First-principles data

Compound; Space group; Theory; Formation energy [eV per atom]
CaGa3Al4; No. 123; hybrid DFT (HSE06); -0.17
Sn3(PO4)F3; No. 146; DFT (r2SCAN); -2.17
6H-perovskite Ba3YRu2O9; -; DFT (r2SCAN); -2.52
InAl4Sb5; No. 44; DFT (r2SCAN); -0.26
Bi2TeS5; Cmcm; r2SCAN+D4; -0.17
ZrNiCu4; F-43m; hybrid DFT (HSE06); -0.12
SrSiTeO6; No. 149; r2SCAN+rVV10; -2.38
Sr4S3; No. 164; DFT (r2SCAN); -2.04
wurtz-stannite Cu2FeSiS4; -; DFT (r2SCAN); -0.57
NaNb3O8; No. 206; hybrid DFT (HSE06); -2.47
TiIrNiGe; No. 119; PET-OMat-S (machine-learned potential); -0.57
La8Fe2Co; No. 2; DFT (r2SCAN); 0.14